First-principles data

According to r2SCAN, Sc12Ni6Al (space group Im-3) has a conventional cell volume of 724.7 Å³, a number of formula units Z of 2 and a volume per atom of 19.07 Å³. According to r2SCAN, trigonal RuIr (space group P$\bar{3}$m1, #164) has a conventional cell volume (4 atoms) of 55.75 Å³ and a volume per atom of 13.94 Å³.